Calculated properties

ScZr2N3 (space group P-3m1) | anisotropic Eliashberg theory in PBEsol | Tc (aniso. Eliashberg): 5.1 K